Calculated properties

Crystal	Space group	Case	Functional	Remark	Result	experiment
Fe6SiN2	P-31m, no. 162	P = 15 GPa	PBEsol+DMFT	-	Sommerfeld constant 62.865 mJ/(mol K²)	-
CoCrB metallic glass (atomic ratio Co:Cr:B = 74:5:21)	-	-	DFT (r2SCAN)	a learned potential made the glass	vibrational entropy at 300 K 2.99 k_B per atom; zero-point energy per atom 49.0 meV/atom	-
Ca7IrN6	Ibam	-	DFT (r2SCAN)	-	C_V,m at 50 K 42 J/(mol K); C_V,m at 100 K 132 J/(mol K); C_V,m at 200 K 245 J/(mol K); C_V,m at 298 K 293 J/(mol K); C_V,m at 600 K 333 J/(mol K); C_V,m at 1000 K 343 J/(mol K)	-
CaNiSi3	I4mm	-	r²SCAN, harmonic, at constant volume	-	harmonic heat capacity at 298 K by r2SCAN 110.5 J/(mol K)	-
TiGeSe	P4/nmm, no. 129	in the HfGeSe lattice	PBEsol+DMFT	-	Sommerfeld constant 1.458 mJ/(mol K²)	-
CuMg2InSe4	Cm, no. 8	-	r²SCAN+rVV10	-	S_vib(50 K) 46.4 J/(mol K); S_vib(100 K) 114.4 J/(mol K); S_vib(200 K) 220.8 J/(mol K); S_vib(298 K) 292.8 J/(mol K); S_vib(600 K) 427.2 J/(mol K); S_vib(1000 K) 528.0 J/(mol K)	-
AgZn2MnS4	I-42m, no. 121	-	DFT (r2SCAN)	-	ΔE_hull 65 meV/atom; cohesive energy of the solid 3.35 eV per atom; DOS at E_F 0.36 per eV per atom; band value of the electronic specific heat coefficient 6.80 mJ/(mol K²); ρ_calc 4.26 g/cc	-
Y3Pt4Al2	C2/m	-	DFT (r2SCAN)	-	ΔE_hull 62 meV/atom; cohesive energy of the solid 5.92 eV per atom; DOS at E_F 0.51 per eV per atom; band value of the electronic specific heat coefficient 10.80 mJ/(mol K²); ρ_calc 9.98 g/cc; ΔH_f (incl. SOC) -1.209 eV per atom	-
Ti4MnIr5	P4/mmm	-	DFT (r2SCAN)	-	ΔE_hull 55 meV/atom; cohesive energy of the solid 6.59 eV per atom; DOS at E_F 0.74 per eV per atom; band value of the electronic specific heat coefficient 17.5 mJ/(mol K²); ρ_calc 13.54 g/cc; ΔH_f (incl. SOC) -0.821 eV per atom	-
Ti4Al3	P6/mmm	+4.5% shear strain between [1-100] and [0001]	PBEsol+DMFT	-	Sommerfeld constant 11.151 mJ/(mol K²)	-
Rb3CdSn4	Pmmn	-	DFT (r2SCAN)	-	ΔE_hull 19 meV/atom; cohesive energy of the solid 2.33 eV per atom; DOS at E_F 0.30 per eV per atom; band value of the electronic specific heat coefficient 5.60 mJ/(mol K²); ρ_calc 4.31 g/cc; ΔH_f (incl. SOC) -0.282 eV per atom	-
TiRuSi	Pnma	-	DFT (r2SCAN)	-	S_vib(50 K) 3.9 J/(mol K); S_vib(100 K) 18.6 J/(mol K); S_vib(200 K) 50.4 J/(mol K); S_vib(298 K) 74.7 J/(mol K); S_vib(600 K) 123.6 J/(mol K); S_vib(1000 K) 160.8 J/(mol K)	-
Ti3Co2	P4/mmm	-	PBEsol+DMFT	-	Sommerfeld constant 28.930 mJ/(mol K²)	-
Pd3AuSn	Cmcm, no. 63	-	DFT (r2SCAN)	-	ΔE_hull 92 meV/atom; cohesive energy of the solid 4.11 eV per atom; DOS at E_F 0.35 per eV per atom; band value of the electronic specific heat coefficient 4.15 mJ/(mol K²); ρ_calc 12.52 g/cc; ΔH_f (incl. SOC) -0.306 eV per atom	-
BaCoNiP2	I-4m2, no. 119	-	PBEsol+DMFT	-	Sommerfeld constant 12.635 mJ/(mol K²)	-
Fe5Co	P4/mmm, no. 123	-	DFT (r2SCAN)	-	ΔE_hull 1 meV/atom; cohesive energy of the solid 4.76 eV per atom; DOS at E_F 0.53 per eV per atom; band value of the electronic specific heat coefficient 7.56 mJ/(mol K²); ρ_calc 8.09 g/cc	-
BiSb3Se6	P2_1/m, no. 11	-	r²SCAN+rVV10	-	C_V,m at 50 K 124 J/(mol K); C_V,m at 100 K 199 J/(mol K); C_V,m at 200 K 235 J/(mol K); C_V,m at 298 K 243 J/(mol K); C_V,m at 600 K 248 J/(mol K); C_V,m at 1000 K 249 J/(mol K)	-
CaMg metallic glass (atomic ratio Ca:Mg = 55:45)	-	-	DFT (r2SCAN)	a learned potential made the glass	electronic density of states at the Fermi energy 0.82 per eV per atom; γ_band 2.3 ×10⁻⁴ k_B/K per atom	-
LaNiCu4	P-6m2, no. 187	-	DFT (r2SCAN)	-	Eliashberg coupling constant λ 0.28; Σλ_ν/λ for the three lowest phonon branches (ν = 1–3) 35 %; superconducting T_c 0.00 K; superconducting Tc from anisotropic theory 0.00 K; electronic heat capacity coefficient renormalised by electron-phonon coupling 8.1 mJ/(K² mol of formula units); total DOS at the Fermi level (both spins) 0.45 per eV per atom	LaNiCu4 (Haucke compound, P6/mmm): Sommerfeld coefficient = 10.08 mJ/(mol K²) (polycrystal, low-temperature calorimetry)
Gd2Cl3	C2/m, no. 12	-	r²SCAN+rVV10	-	S_vib(50 K) 23.0 J/(mol K); S_vib(100 K) 67.5 J/(mol K); S_vib(200 K) 137.0 J/(mol K); S_vib(298 K) 183.5 J/(mol K); S_vib(600 K) 268.5 J/(mol K); S_vib(1000 K) 331.5 J/(mol K)	-
pyrochlore Dy2Tc2O7	-	-	DFT (r2SCAN)	-	C_V,m at 50 K 35 J/(mol K); C_V,m at 100 K 90 J/(mol K); C_V,m at 200 K 170 J/(mol K); C_V,m at 298 K 212 J/(mol K); C_V,m at 600 K 255 J/(mol K); C_V,m at 1000 K 267 J/(mol K)	-
TaNbCSe2	P3m1	-	r²SCAN+rVV10	-	ΔE_hull 0.0 meV/atom; cohesive energy of the solid 6.57 eV per atom; DOS at E_F 0.18 per eV per atom; band value of the electronic specific heat coefficient 2.10 mJ/(mol K²); ρ_calc 8.51 g/cc; ΔH_f (incl. SOC) -0.922 eV per atom	-
La8ZnIn3	Cmc2_1, no. 36	-	DFT (r2SCAN)	-	ΔE_hull 0.0 meV/atom; cohesive energy of the solid 3.78 eV per atom; DOS at E_F 1.11 per eV per atom; band value of the electronic specific heat coefficient 31.4 mJ/(mol K²); ρ_calc 6.56 g/cc	-
RhPt3	Pmmn, no. 59	-	PBEsol+DMFT	-	Sommerfeld constant 22.788 mJ/(mol K²)	-
La4Ni	I4/m, no. 87	-	DFT (r2SCAN)	-	ΔE_hull 51 meV/atom; cohesive energy of the solid 4.16 eV per atom; DOS at E_F 0.98 per eV per atom; band value of the electronic specific heat coefficient 11.55 mJ/(mol K²); ρ_calc 6.40 g/cc	-
TlTiV4S8	C2/m, no. 12	-	DFT (r2SCAN)	-	ΔE_hull 7 meV/atom; cohesive energy of the solid 4.75 eV per atom; DOS at E_F 0.09 per eV per atom; band value of the electronic specific heat coefficient 3.1 mJ/(mol K²); ρ_calc 4.56 g/cc; ΔH_f (incl. SOC) -1.236 eV per atom	-
SrMgAl	Imma, no. 74	-	DFT (r2SCAN)	-	ΔE_hull 35 meV/atom; cohesive energy of the solid 2.54 eV per atom; DOS at E_F 0.59 per eV per atom; band value of the electronic specific heat coefficient 4.17 mJ/(mol K²); ρ_calc 2.85 g/cc	-
PtIrBr7	P2_1/c, no. 14	-	PET-MAD, harmonic, on a structure that the potential relaxed and DFT didn't	-	edge ratio ν_high/ν_low of the lowest-lying vibrational band gap predicted by an ML potential (1 for a gapless spectrum) 1.19; vibrational zero-point energy calculated with a machine learning force field 24.6 meV/atom; MLIP vibrational entropy S_vib at 298 K 370.8 J/(mol K)	-
Ca2Co2SiN	Immm, no. 71	biaxially strained by -1% in the (010) plane	PBEsol+DMFT	-	Sommerfeld constant 11.106 mJ/(mol K²)	-
SiC	Pnnm, no. 58	-	PET-OMAD-S (machine-learned potential)	-	lowest q = 0 optical phonon frequency ν_opt (minus sign if imaginary) 184.9 cm^-1; average linear thermal expansion coefficient at 300 K 3.000 10⁻⁶/K; Grüneisen γ(300 K) 0.798; isobaric heat capacity C_p at T = 300 K 28.78 J/(mol K); entropy at 298.15 K 18.876 J/(mol K)	SiC (6H, P63mc): heat capacity = 27 J/(mol K) (300 K); SiC (hexagonal, P63mc): linear thermal expansion coefficient = 4.7 10⁻⁶/K (298 to 1273 K); SiC (phase not stated): Grüneisen parameter = 0.76 (300 K), standard entropy = 16.6 J/(mol K) (298 K)
AgZnF6	R-3, no. 148	-	DFT (r2SCAN)	-	C_V,m at 50 K 36.0 J/(mol K); C_V,m at 100 K 90.4 J/(mol K); C_V,m at 200 K 148.0 J/(mol K); C_V,m at 298 K 171.2 J/(mol K); C_V,m at 600 K 191.2 J/(mol K); C_V,m at 1000 K 196.8 J/(mol K)	-
Mg5ZnSn	P4/mmm	-	DFT (r2SCAN)	-	ΔE_hull 56 meV/atom; cohesive energy of the solid 1.99 eV per atom; DOS at E_F 0.33 per eV per atom; band value of the electronic specific heat coefficient 5.46 mJ/(mol K²); ρ_calc 3.34 g/cc; ΔH_f (incl. SOC) -0.091 eV per atom	-